We ran PBEsol+DMFT at 600 K with a fixed double counting, paramagnetic on vanadium ditelluride in #12 (double counting: fixed, kelvin: 600) and found that its PM-state E$_{gap}$ (DMFT) is 0.0 eV, its effective mass enhancement from dynamical mean-field theory is 2.20, its Sommerfeld parameter γ per f.u. in dynamical mean-field theory (DMFT) is 19.9 mJ/(mol K²), its largest dynamically screened local magnetic moment along a single axis in the paramagnetic phase (DMFT) is 1.20 Bohr magnetons and its largest equal-time local moment ⟨m_z²⟩^(1/2) from dynamical mean-field theory (DMFT) is 2.19 Bohr magnetons. When a substitutional Li impurity at the Sr site in α-strontium cyanamide (at the allowed chemical potentials that minimize its formation energy) is calculated with r2SCAN with HSE06 band edges (remark: further charges may be stable), the defect formation energy E^f for a mid-gap Fermi level is 1.89 eV. We ran r2SCAN+U on Na$_{7}$Fe$_{3}$O$_{8}$ in #2 and found that its energy above the ground-state hull is 1 meV per atom and its mass density is 3.13 g/cm³. When Ba4YCuW2O12 in P4/mmm is calculated with HSE06+SOC, the undoped thermopower S at 900 K with relaxation time inversely proportional to the DOS is -758 uV/K. We ran GGA-PBEsol on a neutral H interstitial in LaAgOSe in #129 (32 atoms per supercell, pure elements as reference) and found that its formation energy E$_{f}$ is 1.94 eV. We ran r2SCAN meta-GGA on Ti$_{3}$InO in #221 and found that its volume dependence of the magnetic moment, ∂ln m/∂ln V is 1.91 and its bulk modulus under hydrostatic loading is 138 GPa. When VSi2 on Si(110), with segregated B is calculated with r2SCAN meta-GGA, the areal energy density of the interface is 1.64 J m-2. When LiSrScBr$_{6}$ in #163 is calculated with r2SCAN meta-GGA, the r2SCAN band gap without spin-orbit coupling is 3.61 eV. We ran r2SCAN+rVV10 on melt-quenched amorphous N$_{0.42}$Si$_{0.3}$C$_{0.28}$ (3.227 g/cc) (remark: a learned potential made the glass) and found that its elastic modulus (E) is 301 GPa, its mean number of nearest neighbours is 3.42, its average bond length d$_{avg}$ is 1.662 Å, its formation energy per atom (E$_{form}$) is -0.415 eV atom⁻¹ and its pressure P is 10 GPa. When CdLa$_{3}$O in #221 (+1% uniaxial deformation along [110]) is calculated with optB88-vdW (remark: doubtful), the density of states within about 0.2 eV of the Fermi energy is 0.683 states/eV per atom. When Mg$_{3}$Pd$_{2}$PtZn$_{3}$ in #189 is calculated with r2SCAN meta-GGA, the palladium 4d density of states at the Fermi energy per eV per palladium atom is 0.18, the platinum 5d density of states at the Fermi energy per eV per platinum atom is 0.12 and the zinc 3d density of states at the Fermi energy per eV per zinc atom is 0.006. When Zr$_{2}$Pt$_{2}$InSb in #122 is calculated with r2SCAN meta-GGA, the magnitude of e²qQ/h at the In site is 11.2 MHz, the highest zero-field quadrupole resonance frequency of the In nuclei is 1.86 MHz, the V$_{zz}$ at the Sb nucleus is 1.86 ×10²¹ V/m², the asymmetry parameter η of the Sb EFG tensor is 0.00, the magnitude of e²qQ/h at the Sb site is 24.4 MHz and the highest zero-field quadrupole resonance frequency of the Sb nuclei is 7.33 MHz. When Mg$_{3}$Nb$_{6}$O$_{11}$ in #164 is calculated with r2SCAN shifted to the HSE06 gap, the calculated E$_{onset}$ − E$_{g}$ is 0.46 eV, the direct-transition absorption onset at α = 10 × 10⁴ cm⁻¹ is 2.65 eV, the direct optical absorption coefficient α at λ = 589 nm is 2.0 per μm and the photovoltaic efficiency limit of a 0.5 μm film from direct optical transitions is 18.0 %. We ran r2SCAN meta-GGA on Lu$_{2}$N in #187 and found that its V/N is 18.4 A^3/atom. We ran r2SCAN meta-GGA on KBi(NO$_{3}$)Cl$_{3}$ in #14 and found that its ΔE$_{f}$ is -1.13 eV atom⁻¹. We ran r2SCAN+rVV10 on Y$_{5}$SnBi$_{4}$ in #87 and found that its yttrium 4d density of states at the Fermi energy per eV per yttrium atom is 0.23, its tin 5s density of states at the Fermi energy per eV per tin atom is 0.003, its tin 5p density of states at the Fermi energy per eV per tin atom is 0.83, its bismuth 6s density of states at the Fermi energy per eV per bismuth atom is 0.002 and its bismuth 6p density of states at the Fermi energy per eV per bismuth atom is 0.23. When pyrochlore Lu$_{2}$V$_{2}$O$_{7}$ in #227 is calculated with r2SCAN+U, the elastic modulus (E) is 263 GPa, the Poisson coefficient is 0.30, the mass density is 7.71 g/cm³, the bulk modulus under hydrostatic loading is 219 GPa, the universal anisotropy index A^U is 0.17 and the B/G ratio is 2.16. We ran r2SCAN+rVV10 on Y$_{4}$AuAsTe$_{2}$ in #10 and found that its interband ε$_{2}$ at 0.5 eV is 47, its interband ε$_{2}$ at 0.75 eV is 26, its interband ε$_{2}$ at 1 eV is 15, its interband ε$_{2}$ at 1.25 eV is 9.2, its interband ε$_{2}$ at 1.5 eV is 6.7 and its interband ε$_{2}$ at 2 eV is 4.8. We ran HSE06 hybrid DFT on the (010) surface of Cs2HgI4 in P21/m (ending in I over Cs2HgI2, from the bulk band edges) and found that its VBM depth below vacuum is 6.35 eV. When Y2TaPt4Si3 in P-4m2 is calculated with r2SCAN meta-GGA, the density of states at the Fermi energy is 0.49 per eV per atom. When the (100) surface of MgGa2TeO6 in C2/c (ending in Ga over O, from the bulk band edges) is calculated with HSE06 hybrid DFT, the VBM depth below vacuum is 6.64 eV. We ran r2SCAN meta-GGA on Na2ZrO3 in C2/c and found that its total (electronic + ionic) dielectric constant is 7.3. When the (12-31) surface of Nb3AsTe3 in P63/m is calculated with r2SCAN meta-GGA, the surface energy γ is 0.73 J m-2. We ran PET-OMat-S (machine-learned potential) on Ru$_{5}$Ni$_{2}$Si$_{2}$Ge$_{2}$ in #156 and found that its V/N is 13.8 A^3/atom. We ran r2SCAN+DMFT at 600 K with a fixed double counting, paramagnetic on Nb$_{5}$Fe$_{4}$Pd in #12 (double counting: fixed, bands: r2scan, kelvin: 600) and found that its PM-state E$_{gap}$ (DMFT) is 0.0 eV, its largest dynamically screened local magnetic moment along a single axis in the paramagnetic phase (DMFT) is 0.84 Bohr magnetons and its largest equal-time local moment ⟨m_z²⟩^(1/2) from dynamical mean-field theory (DMFT) is 2.00 Bohr magnetons. When a substitutional O impurity at the F site in elpasolite Cs$_{2}$NaScF$_{6}$ is calculated with r2SCAN with HSE06 band edges, the unpaired electron number in the q = +2 state is 1, the unpaired electron number in the q = +1 state is 2, the unpaired electron number in the q = 0 state is 1 and the unpaired electron number in the q = -1 state is 0.00. When Zn$_{2}$MnSbO$_{6}$ in #1 is calculated with r2SCAN+U, the B/G ratio is 2.30, the longitudinal sound velocity is 6.69 km/s, the transverse speed of sound is 3.51 km/s, the mean sound speed is 3.92 km/s, the Debye characteristic temperature is 530 K and the minimum lattice thermal conductivity κ$_{min}$ is 1.6 W/(m·K). When MnFe$_{3}$Al$_{4}$ in #139 is calculated with r2SCAN meta-GGA, the shear modulus is 57 GPa and the elastic modulus (E) is 148 GPa. When Nb$_{3}$P in #86 is calculated with GGA-PBEsol, the ħω_p is 2.0 eV, the r.m.s. band velocity at the Fermi level is 0.19 ×10⁶ m/s, the logarithmic moment ω$_{ln}$ of the Eliashberg function is 19 meV, the Allen–Dynes root-mean-square phonon frequency ω$_{2}$ is 23 meV, the product λ⟨ω²⟩ of electron-phonon coupling strength and mean-square phonon energy is 270 meV² and the phonon energy at 50% of the integrated e-ph coupling strength λ is 20 meV. We ran r2SCAN+rVV10 on P63/mmc Ru(0001) on C2/c Y2SiO5(11-1) and found that its shortest interatomic distance across the interface is 2.03 Å and its interface dipole barrier is 2.06 eV. When ordered Sr$_{0.5}$Ba$_{0.5}$O$_{2}$ in #12 is calculated with HSE06 hybrid DFT, the calculated E$_{g}$^dir is 4.075 eV. When RuO$_{2}$F in #52 is calculated with r2SCAN meta-GGA, the calculated band-gap energy is 1.06 eV.